DFT results

According to HSE, BaGeN2 (space group Cmce, No. 64) has a computed direct band gap of 3.41 eV.
At the r²SCAN+rVV10 level, CuNBr (space group P21/c, No. 14) shows a computed direct band gap of 2.36 eV.
At the HSE level, GaBa3N3 (space group P63/m, No. 176) shows a computed direct band gap of 1.28 eV.
According to r²SCAN+rVV10, KRb2GeBr5 (space group Cmc21, No. 36) has a computed direct band gap of 2.09 eV.